Calculated properties

## H2LaO4Yb (Pm), -1.6% isotropic strain within the (100) plane
HSE06+BSE results
optical reflectance for 589 nm light: 11.32 %
optical constant n at 589 nm: 2.014

## FeO6Sr2Zn (Fm-3m)
GGA-PBEsol results
DOS within ~0.2 eV of E_F: 0.461 states/eV per atom
degree of spin polarisation around E_F: -76.48 %
maximum atom-resolved spin moment: 2.311 μ_B

## Pd3Au2B (Immm)
r²SCAN results
EFG V_zz (B): 0.18 ×10²¹ V/m²
B-site field-gradient asymmetry parameter: 0.83
magnitude of the B quadrupole coupling constant: 0.177 MHz
highest NQR transition frequency for B: 0.098 MHz

## Ba2GeInSe5 (Cmc21)
HSE results
computed E_gap with SO coupling: 0.00 eV

## C13H14MnNO3 (C2)
HSE results
computed E_g (direct): 5.09 eV
computed E_gap with SO coupling: 5.07 eV

## HfO3Sr (Imma)
r2SCAN shifted to the HSE06 gap results
long-wavelength index of refraction: 1.95
ε_∞: 3.82
optical constant n at 589 nm: 1.98
long-wavelength birefringence: 0.017
optical anisotropy Δn (589 nm): 0.018
Abbe coefficient: 45

## AlPdPt6 (P4/mmm)
r²SCAN results
remark: metallic, and in good metals electrons carry most of the heat
K/G: 3.48
longitudinal speed of sound: 4.35 km/s
transverse acoustic velocity: 1.98 km/s
average sound speed v_avg: 2.24 km/s
Debye temperature (Θ_D): 270 K
κ_ph,min: 0.76 W/(m K)

## Ni4S4Ti (I-42m)
HSE12 results
average volume per atom: 15.4 Å^3/atom

## β-SnS (Cmcm)
r2SCAN+rVV10 results
Sn 5s electron count per atom (filled states): 1.8
occupied Sn 5s band center relative to the valence band maximum: -5.98 eV
Sn 5p electron count per atom (filled states): 1.7
S 3p electron count per atom (filled states): 4.6
occupied S 3p band center relative to the valence band maximum: -3.47 eV

## MoO7Pt2 (P21/c), (001)-oriented surface
r²SCAN results
specific surface energy: 0.81 J/m2

## FePt4 (I4/m), (101)-oriented surface, half a layer of Fe termination above Pt
r²SCAN results
magnetic moment within the atomic spheres of the uppermost Fe atoms: 3.48 μ_B
magnetic moment within the atomic spheres of the uppermost Pt atoms: 0.31 μ_B

## AgPd2Sn2 (P-3m1)
GGA-PBEsol results
softest optical mode frequency at q = 0 (negative if unstable): 82.12 cm-1

## Co5Ge4NiPt2 (Fmm2)
HSE results
remark: doubtful: the cell isn't fully relaxed
net magnetization: 0.66 μB/atom

## Sr2(CN2)Br2 (C2/m)
r²SCAN results
computed E_g (direct): 4.99 eV

## C4H4CaO6 (C2/c), V_O, 8f (0.1, 0.46, 0.8)
HSE results
trap level E_t − E_v (+2/0): 1.18 eV
trap depth E_c − E_t (+2/0): 5.13 eV

## C34H28CoN4O10 (P-1)
r2SCAN+rVV10 results
mean Bader charge on nitrogen atoms: -1.35 e
mean Bader charge on hydrogen atoms: 0.21 e
mean Bader charge on cobalt atoms: 1.43 e
mean Bader charge on carbon atoms: 0.32 e
mean Bader charge on oxygen atoms: -1.27 e

## β-HfMo2O8 (C2/c), +1% biaxial strain in the (001) plane
GGA-PBEsol results
strain-induced change in total energy: 1.538 meV per atom
avg. in-plane stress (+ = tension): 1.889 GPa

## Mo2O11V2 (P1)
r2SCAN+U results
average volume per atom: 13.4 Å^3/atom

## Li4Mn3O16P4Sb (P1)
r2SCAN+U shifted to the HSE06 gap results
real part of the refractive index at 589 nm with the electric field 26° off the a axis: 1.76
refractive index at 589 nm at 38° to the c axis: 1.78
refractive index at 589 nm in a direction 54° from the b axis: 1.81

## NiSi4Zr4 (C2/m)
SCAN results
DOS within ~0.2 eV of E_F: 0.530 states/eV per atom

## Ga2HfPd (Pnma)
r²SCAN results
ε″ (interband, 0.5 eV): 48
ε″ (interband, 0.75 eV): 36
ε″ (interband, 1 eV): 27
ε″ (interband, 1.25 eV): 32
ε″ (interband, 1.5 eV): 26
ε″ (interband, 2 eV): 28

## Au5Ca6Ge (Cmmm), neutral V_Ca, Wyck. 8n, frac. coords [0, 0.33, 0.25], μ at the Ca-rich limit
r²SCAN results
formation energy before relaxation: 2.56 eV

## MgTi3V5O16 (P1)
r2SCAN+U shifted to the HSE06 gap results
computed energy difference ΔE (absorption onset minus band gap): 0.07 eV
photon energy hν at the 10 per micron onset of direct absorption: 1.76 eV
α_dir(589 nm): 9.8 per μm
ideal solar cell efficiency for a 0.5 μm thick absorber with direct absorption only: 29.9 %

## In2SeSn (I-42d), (110)-oriented surface
r²SCAN results
specific surface energy: 0.39 J/m2

## S5SeY5 (C2/m)
r²SCAN results
Y 4d partial density of states at the Fermi level per eV per Y atom: 0.56
Se 4p partial density of states at the Fermi level per eV per Se atom: 0.064
S 3p partial density of states at the Fermi level per eV per S atom: 0.054

## P-6m2 MoP(10-11) on P63/mmc Os(10-11)
r2SCAN+rVV10 results
ideal work of separation (W_sep): 5.10 J/m2
shortest film–substrate distance: 2.38 angstrom
ΔΦ (MoP relative to Os): -1.17 eV

## RuIr2Zn9 (P63/mmc)
r²SCAN results
average volume per atom: 13.6 Å^3/atom

## Al2Co3Mn (P-3m1)
OFR2 results
net magnetization: 0.71 μB/atom

## CsFe2PdCl8 (C2/m)
r2SCAN+U+rVV10 results
Cl 3p electron count per atom (filled states): 5.5
occupied Cl 3p band center relative to the valence band maximum: -3.27 eV

## Y2FeC4 (Ibam)
r²SCAN results
vibrational Helmholtz energy A_vib at 50 K: 81 meV per atom
vibrational Helmholtz energy A_vib at 100 K: 80 meV per atom
vibrational Helmholtz energy A_vib at 200 K: 72 meV per atom
vibrational Helmholtz energy A_vib at 298 K: 57 meV per atom
vibrational Helmholtz energy A_vib at 600 K: -22 meV per atom
vibrational Helmholtz energy A_vib at 1000 K: -180 meV per atom

## SrHf0.75Sn0.25O3/SrZr0.75Sn0.25O3 on SrHf0.75Sn0.25O3(001)
a dielectric-dependent hybrid+SOC results
remark: this method failed a lab check: barrier for electrons
conduction-band edge of SrZr0.75Sn0.25O3 above that of SrHf0.75Sn0.25O3: -0.346 eV

## BiInTe2 (R3m)
r2SCAN+rVV10 results
centroid of the phonon DOS: 71 cm-1
first-moment Debye temperature: 137 K
widest phononic band gap: 0 cm-1
zero-point energy: 13.3 meV per atom
specific isochoric heat capacity c_v at T = 298 K: 0.170 J g⁻¹ K⁻¹